{"compound": "AlRhS3", "space_group": "P21/m", "method": "r2SCAN+rVV10", "total spin moment per formula unit [μB]": 0.00}